We ran HSE06 on ZrSnF6 (space group #67) and found that its calculated band gap energy E_g of the free-standing monolayer is 6.14 eV.
We ran r²SCAN+rVV10 on CsSmTiS4 (space group P21/m) (remark: 4f levels left out) and found that its E_hull is 21 meV/atom and its density is 3.83 g/cc.
When Ti2CrMn5B2 (space group #127) is calculated with r²SCAN, the average atomic basin volume of titanium from Bader analysis is 9.7 Å³, the average atomic basin volume of chromium from Bader analysis is 12.5 Å³, the average atomic basin volume of manganese from Bader analysis is 12.3 Å³ and the average atomic basin volume of boron from Bader analysis is 9.9 Å³.
We ran r²SCAN on In2Ta2NbS6 (space group R32) and found that its ε_1 at 633 nm is 8.7 and its Im(ε) at 633 nm is 11.
When BaMg2V2O8 (space group I41/acd) (at 600 K) is calculated with r²SCAN, the third- to second-order force ratio F_3/F_2 in percent at classical thermal displacements is 21, the percentage of the inverse lifetime of heat-carrying phonons due to four-phonon collisions is 10 and the off-diagonal contribution to lattice thermal conductivity in percent is 45.
We ran r²SCAN on Na26InNb7O32 (space group P1) and found that its bulk elastic modulus is 71 GPa.
We ran PBEsol on Cu2CdSiSe4 (space group #121) and found that its harmonic mean of the directional hole effective masses is 0.156 m0, its polycrystalline shear modulus in the Voigt-Reuss-Hill approximation is 25.62 GPa, its isotropic Young's modulus in the Voigt–Reuss–Hill (VRH) scheme is 68.51 GPa, its elastic modulus C11 is 93.56 GPa and its elastic modulus C12 is 61.86 GPa.
When NiIrO4 (space group #65) is calculated with r²SCAN+U, the volume is 10.4 Å³/atom.
When Sr8Sb4OF2 (space group I4/mmm) is calculated with HSE06, the calculated direct band gap is 0.67 eV.
We ran r²SCAN+rVV10 on ReCl3 (space group #166) (at 300 K) and found that its third- to second-order force ratio F_3/F_2 in percent at classical thermal displacements is 14, its percentage of the inverse lifetime of heat-carrying phonons due to four-phonon collisions is 10 and its off-diagonal contribution to lattice thermal conductivity in percent is 13.
We ran r²SCAN on Ge3Si13 (space group #1) and found that its G is 66.7 GPa, its Young's modulus (Y) is 161 GPa, its Poisson's ratio ν is 0.21, its density is 2.94 g/cc, its hydrostatic bulk modulus is 92.3 GPa and its A^U is 0.23.
When LaZrN2 (space group #166) is calculated with r²SCAN, the degree of elongation of the equilibrium particle shape is 1.05, the flatness of the equilibrium crystal habit is 1, the Wulff area fraction of the main facet family is 97 %, the mean surface energy of the equilibrium morphology is 1.06 J/m^2, the E_form (5 nm NP) is -1.617 eV atom⁻¹ and the equilibrium crystal shape (ECS) sphericity Ψ is 0.82.
When MgMnVF6 (space group #102) is calculated with r²SCAN with spin–orbit coupling, the m_orb(V) for M ∥ c is -0.026 Bohr magnetons and the V orbital moment for magnetization along the a axis is -0.027 Bohr magnetons.
When CsAuO (space group I4/mmm) is calculated with r²SCAN+rVV10, the conduction-band effective mass is 0.32 m0.
When Hf2Co2Sn (space group #65) is calculated with r²SCAN, the abs(C_Q) for Co is 78.2 MHz, the maximum cobalt nuclear quadrupole resonance (NQR) frequency is 16.6 MHz, the V_zz at the Sn nucleus is -22.2 ×10²¹ V/m² and the EFG asymmetry (Sn) is 0.66.
When zinc blende MgS is calculated with HSEsol, the calculated bandgap energy is 4.45 eV.
We ran PBEsol on Ca2BiSb2 (space group #71) and found that its Debye temperature from elastic constants is 195.4 K.
We ran HSE06 on CsLiTeBr6 (space group #149) and found that its calculated direct band gap is 3.38 eV, its calculated band gap with SOC is 2.93 eV and its calculated minimum direct band gap with spin-orbit coupling is 2.97 eV.
We ran r²SCAN+rVV10 on BiAuS2 (space group #8) and found that its d_NN(Au–S) is 2.32 Å and its d_NN(Bi–S) is 2.63 Å.
When SrCaMgSi2O7 (space group #4) is calculated with r²SCAN, the α_e is 2.94, the e⁻ polaron binding energy is 164 meV, the electron effective mass including polaronic renormalisation is 0.88 m0, the dimensionless Fröhlich hole–phonon coupling constant is 10.7 and the mean longitudinal optical phonon energy is 54 meV.
We ran r²SCAN on Y2PdAu (space group #123) and found that its ΔE_f is -0.89 eV atom⁻¹.
When C11H8Cl2N2OS (space group #2) is calculated with r²SCAN+rVV10, the C44 is 10.6 GPa, the C55 is 7.9 GPa, the C66 is 7.1 GPa, the C14 is 1.5 GPa, the C15 is 0.1 GPa and the C16 is 0.0 GPa.
We ran r²SCAN on a (11-21)-oriented surface of TiCoSi (space group #189) and found that its non-dissociative H2O adsorption energy with the r2SCAN functional is -1.08 eV.
When free carriers (electrons) in BaCuSi2P3 (space group #11) is calculated with HSE06 with spin–orbit coupling, the peak thermoelectric power factor per relaxation time at 300 K is 3.9 ×10¹⁰ W/(m K² s), the peak thermoelectric power factor per relaxation time at 600 K is 9.6 ×10¹⁰ W/(m K² s) and the peak thermoelectric power factor per relaxation time at 900 K is 16 ×10¹⁰ W/(m K² s).